compound	symmetry	theory	result
CsHgTeF	Cmc21	r2SCAN+rVV10	cell volume V 512.6 Å³; number of atoms in the cell 16; volume per atom 32.04 Å³
ZrCuGe2	P4/nmm	HSE12s	volume of the conventional unit cell 132.0 Å³; number of atoms in the cell 8; volume per atom 16.49 Å³
BaPt2In	P63/mmc	r2SCAN meta-GGA	unit cell volume 207.8 Å³; number of formula units Z 2
KNaCaCl4	Imma	r2SCAN+rVV10	unit cell volume 843.9 Å³; number of atoms in the cell 28
ZnAlPS	Pmn21	r2SCAN meta-GGA	volume of the conventional unit cell (Z = 2) 159.8 Å³; volume per atom 19.98 Å³
Ba4Sn2Bi5	P2/m	r2SCAN+rVV10	unit cell volume 412.6 Å³; number of atoms in the cell 11; volume per atom 37.51 Å³
Cs2Sb2STe3	P1	GGA-PBEsol	conventional cell volume 333.2 Å³; number of atoms in the cell 8
strontium magnesium pyrophosphate	P-1	r2SCAN+rVV10	cell volume 260.3 Å³; number of formula units Z 2
BaMgF4	Cmcm	r2SCAN meta-GGA	volume of the conventional unit cell 340.8 Å³; number of atoms in the cell 24
cubic indium nitride	-	r2SCAN meta-GGA	unit cell volume 124.9 Å³; number of atoms in the cell 8; volume per atom 15.61 Å³
MgFeGe	Pnma	r2SCAN meta-GGA	unit-cell volume (Z = 4) 195.1 Å³
Sr5CaAg4Li2	C2/m	r2SCAN meta-GGA	volume of the unit cell 738.7 Å³; number of atoms in the cell 24; volume per atom 30.78 Å³
LiYbGa	P-6m2	r2SCAN meta-GGA	unit-cell volume 190.0 Å³; number of formula units Z 3
4H-Cu	P63/mmc	EAM (force field)	cell volume (4 atoms) 47.18 Å³
Ir2Rh4Al3Ge3	Pmmm	GGA-PBEsol	unit cell volume 164.3 Å³; number of atoms in the cell 12; volume per atom 13.69 Å³
MnTi2S6	P-3m1	HSE06 hybrid DFT	conventional cell volume 197.3 Å³; number of atoms in the cell 9
SnMo4S3Se7	P3m1	DFT-LDA	unit-cell volume 294.5 Å³; number of formula units Z 1
Ba8AgIn2	C2/m	r2SCAN meta-GGA	conventional cell volume 1017 Å³; number of formula units Z 2
delafossite copper indium oxide	-	GGA-PBE	volume of the conventional unit cell (hexagonal axes) 169.5 Å³; number of atoms in the cell 12
HfMnB3	Cmcm	r2SCAN meta-GGA	volume of the unit cell (20 atoms) 189.4 Å³
Li2PtNbO2	P-6m2	r2SCAN meta-GGA	cell volume 66.42 Å³; number of atoms in the cell 6
In3Ga2Sb5	I-4m2	r2SCAN meta-GGA	volume of the conventional unit cell (20 atoms) 652.8 Å³
RuZr5N5	C2/m	SevenNet-l3i5 (machine-learned potential)	unit cell volume 286.8 Å³; number of formula units Z 2
LiFeP	P4/nmm	r2SCAN meta-GGA	conventional cell volume (Z = 2) 78.68 Å³
Sc2AlN3	Immm	DFT-LDA	volume of the unit cell (Z = 2) 120.9 Å³; volume per atom 10.07 Å³
WSSe	P-6m2	rev-vdW-DF2	volume of the conventional unit cell 115.5 Å³; number of formula units Z 2
MgAs2Cl2	P-3m1	r2SCAN+rVV10	unit cell volume (Z = 1) 120.2 Å³
Ge3Se2S	P3m1	r2SCAN+rVV10	unit cell volume 132.7 Å³; number of formula units Z 1
PdNi3Ge4	Pm	GGA-PBEsol	conventional cell volume 110.6 Å³; number of atoms in the cell 8; volume per atom 13.82 Å³
TiSn3SSe7	P3m1	vdW-DF-cx	volume of the conventional unit cell 297.2 Å³; number of atoms in the cell 12
cubic antiperovskite Sr3SnO	-	HSE06 hybrid DFT	unit-cell volume (5 atoms) 136.3 Å³
Gd2MnCo2	Immm	GGA-PBEsol	unit cell volume 172.1 Å³; number of formula units Z 2; volume per atom 17.21 Å³